First-principles data

MnTi4Se8 (R-3m) / DFT (r2SCAN) / unit cell volume (hexagonal axes, Z = 3) 859.2 Å³
Pt2CoPdNi4Si4 (I4mm) / hybrid DFT (HSE06) / volume of the conventional unit cell (24 atoms) 290.3 Å³